Simulation summary

formula & space group & functional & result \\
\hline
Hf$_{3}$Mo$_{4}$N$_{7}$ & C2/m, #12 & MACE-MPA-0 (machine-learned potential) & volume of the unit cell 312.2 Å³; number of formula units Z 2 \\
NbS2 & P63/mmc & rev-vdW-DF2 & cell volume 225.7 Å³; number of atoms in the cell 12 \\
Ba$_{6}$Gd$_{2}$W$_{3}$O$_{18}$ & R$\bar{3}$, #148 & r2SCAN & unit cell volume (hexagonal axes) 1310 Å³; number of atoms in the cell 87 \\
CdBeS$_{2}$ & I$\bar{4}$2d, #122 & r2SCAN & unit cell volume (Z = 4) 304.6 Å³ \\